formula & space group & functional & result \\
\hline
Mo2P4O15 & P21 & r2SCAN+U & shear modulus 36.7 GPa; Young's modulus 84.5 GPa; Poisson ratio 0.15; ρ_calc 3.19 g cm⁻³; bulk modulus of elasticity 38.2 GPa; universal anisotropy index (5G_V/G_R + K_V/K_R − 6) 1.1 \\
CsPuSnSe3 & P21/m & r2SCAN+rVV10 & Pu magnetic moment 4.80 μB \\
RbSnAs & R3m & GGA-PBEsol & softest optical mode frequency at q = 0 (negative if unstable) 60.80 cm-1 \\
Sc5IrGa4 & P4/mmm & r²SCAN & density of states at the Fermi level with spin-orbit coupling 0.45 per eV per atom \\
TcRu3 & P63/mmc & r²SCAN & Tc-site V_zz -2.50 ×10²¹ V/m²; quadrupole asymmetry parameter for technetium 0.00; Tc NQCC (absolute value) 7.81 MHz; maximum technetium nuclear quadrupole resonance (NQR) frequency 1.30 MHz; Ru-site V_zz -2.24 ×10²¹ V/m²; quadrupole asymmetry parameter for ruthenium 0.13 \\
Co8AuGe8Te7 & P1 & r²SCAN & shear modulus 69 GPa; Young's modulus 171 GPa \\
Pt2Si on GaAs(001) & - & r²SCAN & interfacial energy per unit area (γ_int) 0.60 J/m^2 \\
RbSb(SO4)F2 & Pna21 & r²SCAN & shear modulus 10.3 GPa; Young's modulus 27.4 GPa; Poisson ratio 0.34; ρ_calc 3.90 g cm⁻³; bulk modulus of elasticity 23.7 GPa; universal anisotropy index (5G_V/G_R + K_V/K_R − 6) 1.5 \\